orthorhombic V2Rh3 (space group No. 71)
functional: r2SCAN
unit cell volume (10 atoms): 135.4 Å³
volume per atom: 13.54 Å³

B5N2Sb2As (space group Cm)
functional: HSE06
cell volume V: 230.9 Å³
number of formula units Z: 2

NdGaSb2 (space group I-42d)
functional: r2SCAN
conventional cell volume (Z = 8): 860.2 Å³
volume per atom: 26.88 Å³

LaPd2Ge2 (space group I4/mmm)
functional: PBEsol
volume of the conventional unit cell: 189.5 Å³
number of atoms in the cell: 10

orthorhombic FeTiN2 (space group No. 51)
functional: r2SCAN
unit cell volume (8 atoms): 86.88 Å³
volume per atom: 10.86 Å³

tetragonal Tl2Te5 (space group No. 87)
functional: PBE
cell volume V (14 atoms): 539.9 Å³

Zr3Ta2C5 (space group R-3m)
functional: PBEsol
unit cell volume (hexagonal axes, Z = 3): 357.9 Å³

rock-salt YN (space group Fm-3m)
functional: HSEsol
unit cell volume (8 atoms): 114.1 Å³
volume per atom: 14.26 Å³

Sc3Se4 (space group Cmmm)
functional: r2SCAN
unit-cell volume: 318.9 Å³
number of formula units Z: 2

orthorhombic CaMg4PdCd (space group No. 63)
functional: r2SCAN
volume of the conventional unit cell: 621.0 Å³
number of formula units Z: 4
volume per atom: 22.18 Å³

K2AgAs (space group Cmcm)
functional: revPBE
volume of the conventional unit cell: 516.3 Å³
number of atoms in the cell: 16

orthorhombic Ti7Sn16TeO48 (space group No. 65)
functional: HSEsol
volume of the conventional unit cell: 1639 Å³
number of atoms in the cell: 144